Calculated properties

intermetallic Gd₃Ni₆Al₂ (space group Im3̄m) by r2SCAN → reflectivity at 450 nm 51 %, reflectivity at 550 nm 62 %, reflectivity at 633 nm 64 %, reflectivity at 650 nm 65 %
NiPO4 (space group I41md) by OFR2 → calculated band gap Eg 0.46 eV
PdPBr₃ (space group C2/m) by r2SCAN+rVV10 shifted to the HSE06 gap → calculated blueshift of the absorption onset from the bandgap 0.41 eV, photon energy at which the direct absorption coefficient reaches 10 μm⁻¹ 3.06 eV, direct-transition absorption coefficient α(589 nm) 0.00 per μm, ideal PCE at 0.5 μm absorber thickness (direct transitions only) 6.1 %
(224̄3)-oriented intermetallic Mg₂Hg surface (space group P6₂22) by r2SCAN → WF 3.79 eV
La2NiGaSe5 (space group Cmc21) by r2SCAN → average electron effective mass 0.73 m_e
Ta₂Ru₅SnB₂ (tantalum ruthenium tin boride) (space group P4/mbm) by r2SCAN → bare Drude plasma energy 2.98 eV, minimum unscreened plasma energy over polarizations 1.46 eV, solar-weighted absorptance of an optically thick sample 49 %, T_lum (film thickness 10 nm) 17 %, hyperbolic window width 0.00 eV, average interband ε₂ between 800 and 2500 nm 15
Cs₂Au₂ZrTe₄ (cesium gold zirconium telluride) (space group C222) by r2SCAN+rVV10 → elastic shear modulus 15.1 GPa, Young's modulus (Y) 38.1 GPa, Poisson's ratio ν 0.26, density 6.66 g/cm^3, bulk modulus B 26.5 GPa, universal anisotropy index A^U 0.29
ZnGaON (space group Pmc2₁) by r2SCAN + spin-orbit coupling → spin-splitting energy ΔE (VB) 0.00 meV, conduction-band spin splitting Δc 0.00 meV
Ru2Rh3 (space group C2/m) by r2SCAN → average Bader volume of Ru 13.5 Å^3, average Bader volume of Rh 13.7 Å^3
V2MnIr2CuAl2 (space group P-4m2) by r2SCAN → average volume per atom 13.4 Å^3/atom
Na₃VO₄·3H₂O (space group R3) by r2SCAN → upper limit of the phonon spectrum 3334 cm^-1, ωLO,max at Γ 3334 cm^-1, mean vibrational frequency 821 cm^-1, Debye temp. (from avg. phonon frequency) 1575 K, largest phonon band gap 1403 cm^-1, phonon zero-point energy EZP 152.7 meV/atom
Ti₄VN₅ (titanium vanadium nitride) (space group C2/m) by r2SCAN → 11 component of the elastic stiffness tensor in Voigt notation 517 GPa, 12 component of the elastic stiffness tensor in Voigt notation 176 GPa, 13 component of the elastic stiffness tensor in Voigt notation 158 GPa, 22 component of the elastic stiffness tensor in Voigt notation 544 GPa, 23 component of the elastic stiffness tensor in Voigt notation 138 GPa, 33 component of the elastic stiffness tensor in Voigt notation 561 GPa